We ran r²SCAN on Ni2MnGa in Fm-3m and found that its spin moment at the Ni site is 0.56 μ_B and its spin moment at the Mn site is 3.65 μ_B. In experiments on it, the ordered moment is 0.24 μB (L2_1, for Ni, extrapolated to 0 K by fit, polarised neutron scattering) and the ordered moment is 2.74 μB (L2_1, for Mn, extrapolated to 0 K by fit, polarised neutron scattering).

We ran r²SCAN-L on cubic trinickel tetrasulfide (Ni3S4) in Fd-3m, cubic and found that its spin moment at the Ni site is 0.00 μ_B.